First-principles data

Compound  Space group  Method  First-step O2 uptake by mass [%]
Rb3AsTe4  I-43m  r2SCAN+rVV10  0.8